Computed values

## YCr3O9 [#1]
r²SCAN results
Curie-Weiss temperature θCW: -216 K

## Y2HfO5 [#15]
r2SCAN with spin–orbit coupling results
valence-band spin-splitting energy: 0.00 meV
valence-band spin-splitting strength αv: 0.00 eV Å
conduction-band spin splitting Δc: 0.00 meV
conduction-band spin-splitting constant α: 0.00 eV Å

## MnNiRh2 [P4/mmm]
r²SCAN results
logarithmic volume derivative of the magnetic moment: 0.71
bulk modulus (K): 209 GPa

## Ca5Rh2 [C2/c]
r²SCAN results
ρλ figure of merit along the worst transport axis: 39.6 ×10⁻¹⁶ Ω m²

## KCd4As3 [R-3m], (10-11) surface, ending in half a plane of K over Cd
r2SCAN+rVV10 results
γ_surf: 0.56 J m-2

## Rb4OCl2 [I4/mmm]
N12 results
lowest q = 0 optical phonon frequency ν_opt (minus sign if imaginary): -110.3 1/cm

## amorphous zinc indium magnesium oxide (Zn0.79In0.13Mg0.08O1.065)
r2SCAN+rVV10 results
remark: a learned potential made the glass
ε∞: 4.27
static dielectric constant (electronic + ionic): 12.2

## rooseveltite (BiAsO4)
r²SCAN results
mean Bi Bader volume: 16.9 Å3
mean As Bader volume: 7.7 Å3
mean O Bader volume: 14.1 Å3

## La3Ir2Pd2Si4 [Immm], 193Ir Mössbauer spectrum
r²SCAN results
Ir Mössbauer shift δ (w.r.t. Ir metal): 0.01 mm/s

## C12H24Br2CaN6O7 [C2]
r2SCAN+rVV10 and r2SCAN results
remark: signs depend on the cell's orientation
piezo constant e34: 0.02 C m⁻²
piezo constant e36: -0.03 C m⁻²

## Ba3ScRu2O9 [#164]
MACE-MPA-0 (machine-learned potential) results
bulk modulus B: 147 GPa

## CaZnGa [#12]
r²SCAN results
Vzz(Ca): 0.88 ×10²¹ V/m²
ηQ(Ca): 0.07
magnitude of the Ca quadrupole coupling constant: 0.864 MHz
highest pure quadrupole resonance frequency of calcium: 0.185 MHz
Vzz(Zn): 4.32 ×10²¹ V/m²
ηQ(Zn): 0.11

## La0.875Y0.125ScO3 [Pnma], random alloy
r²SCAN results
average volume per atom: 13.2 Å^3/atom

## Ac(100)/ZnAl2Se4(100) interface
r2SCAN+rVV10 results
shortest nearest-neighbour distance across the interface: 3.07 Å
interfacial dipole energy: -2.13 eV

## SrAs2Se4 [P1]
r2SCAN+rVV10 results
bulk modulus B: 22 GPa

## BaNi2SnSb [#129], (100)-oriented surface, 4.5 Å film
PET-OMat-S (machine-learned potential) results
γ_surf: 0.57 J m-2